Calculated properties

[vdW-DF-cx] C15 NbCr2 in Fd-3m: volume of the conventional unit cell = 325.4 Å³, number of formula units Z = 8
[r²SCAN] KAsO3 (potassium metaarsenate) in P212121: cell volume V = 351.4 Å³, number of formula units Z = 4
[PET-MAD-S 1.6 (machine-learned potential)] Al2CS in R3m: unit cell volume (hexagonal axes) = 190.3 Å³, number of formula units Z = 3
[SevenNet-0 (machine-learned potential)] BaSr2Hf3O9 in P-3m1: unit cell volume (Z = 1) = 216.2 Å³, volume per atom = 14.41 Å³
[LDA] TaW3Te8 in Imm2: cell volume (24 atoms) = 587.1 Å³, volume per atom = 24.46 Å³
[r²SCAN] Na4SeO5 in I4: volume of the unit cell = 243.2 Å³, number of formula units Z = 2
[r²SCAN] HgSe in P42/mnm: volume of the unit cell = 249.1 Å³, number of formula units Z = 4
[PET-OMat-S (machine-learned potential)] Pb2CGe in R3m: cell volume V (hexagonal axes) = 313.5 Å³, number of formula units Z = 3, volume per atom = 26.12 Å³
[optB88-vdW] VMoS4 in Pm: volume of the conventional unit cell = 107.0 Å³, number of atoms in the cell = 6
[r²SCAN] Ag5Zn3 in P2/m: unit cell volume (8 atoms) = 128.1 Å³
[PET-MAD-S 1.6+D3(BJ) (machine-learned potential)] AsI3 (arsenic(III) iodide) in R-3: volume of the unit cell (hexagonal axes, 24 atoms) = 908.5 Å³, volume per atom = 37.86 Å³
[r²SCAN] Ag2InSn in Amm2: unit cell volume (8 atoms) = 173.0 Å³